Computed values

According to r²SCAN+rVV10, LiSnN in C2/m, #12 has a reflectance (450 nm) of 33 %, a reflectance (550 nm) of 30 %, a reflectance (633 nm) of 33 % and a reflectance (650 nm) of 34 %. According to r²SCAN+U, CuAl2O4 in I41/amd, #141 has a nearest neighbours (Al–O) of 1.90 Å and a nearest neighbours (Cu–O) of 1.95 Å. At the r2SCAN level, MnGa2 in P4/mmm, #123 shows a volume of 16.3 Å³ per atom. At the r2SCAN level, Ti4CoIr3 in I4/mmm, #139 shows a plasma frequency of 3.77 eV, a rms Fermi velocity of 3.33 ×10⁵ m/s, a resistivity times mean free path of 12.4 ×10⁻¹⁶ Ω m², a lowest plasma frequency of 3.01 eV, a highest plasma frequency of 4.10 eV and a resistivity times mean free path along best axis of 10.5 ×10⁻¹⁶ Ω m². According to r2SCAN, Pt2TiO6 in P42/mnm, #136 has a calculated band gap of 0.78 eV. According to r2SCAN, Nb10C7 in C2/m has a plasma frequency of 2.33 eV, a rms Fermi velocity of 2.92 ×10⁵ m/s, a resistivity times mean free path of 28.4 ×10⁻¹⁶ Ω m², a lowest plasma frequency of 2.20 eV, a highest plasma frequency of 2.55 eV and a resistivity times mean free path along best axis of 24.9 ×10⁻¹⁶ Ω m². At the r2SCAN level, HfCu3Zn in P21/m, #11 shows a plasma frequency of 4.15 eV, a rms Fermi velocity of 4.74 ×10⁵ m/s, a resistivity times mean free path of 14.6 ×10⁻¹⁶ Ω m², a lowest plasma frequency of 2.92 eV, a highest plasma frequency of 5.00 eV and a resistivity times mean free path along best axis of 10.4 ×10⁻¹⁶ Ω m². According to r2SCAN, La4Pd12Ga in Im-3m, #229 has a field gradient Vzz (La) of -3.27 ×10²¹ V/m², a field gradient's asymmetry (La) of 0.00, a quadrupole coupling size (La) of 16.3 MHz, a highest NQR line (La) of 3.49 MHz and a field gradient Vzz (Ga) of 0.00 ×10²¹ V/m². According to r²SCAN with HSE06 band edges, manganese replacing niobium in sulvanite-type Cu3NbS4 has a zero phonon line (hole capture at charge -1) of 1.78 eV, a relaxation energy (hole capture at charge -1) of 0.17 eV, a mean phonon energy (hole capture at charge -1) of 35 meV, a lower bound on the Huang Rhys factor (hole capture at charge -1) of 4.7, a classical barrier to nonradiative capture (hole capture at charge -1) of 3.95 eV and an emission peak if radiative (hole capture at charge -1) of 1.62 eV. At the PBE0 level, a complex of gallium replacing magnesium and scandium replacing magnesium in B1 MgO shows a transition level above valence band (+2/0) of 5.52 eV and a transition level above valence band (0/-1) of 6.81 eV. According to r2SCAN, Ca6GaN5 in P63/mcm, #193 (300 K) has a frequency below which heat is carried in 100 nm grains (50%) of 94 cm-1 and a frequency below which heat is carried in 100 nm grains (90%) of 231 cm-1. At the Hartree-Fock level, OsHBr2Cl4 in C2/m, #12 shows a calculated band gap of 9.11 eV. At the r2SCAN level, FeV2Se4 in Cm, #8 (300 K) shows a cubic forces at classical thermal displacements percent of harmonic of 18, a four phonon percent of heat carrying phonons scattering of 7 and a tunnelling percent of conductivity of 5. At the r²SCAN with HSE06 band edges level, the magnesium vacancy in MgCrO4 in Cmcm, #63 (remark: further charges may be stable) shows an emission width at 300 K (electron capture at charge -1) of 0.52 eV. According to HSE06 + SOC, IrPTe in Pbca, #61 has a undoped Seebeck coefficient (a, 900 K) of 95 μV/K, a undoped Seebeck coefficient (b, 900 K) of 16 μV/K and a undoped Seebeck coefficient (c, 900 K) of -284 μV/K. According to HSE06, Rb2KAlAs2 in Ibam, #72 has a calculated least direct gap of 1.33 eV and a calculated band gap with spin-orbit coupling of 1.33 eV.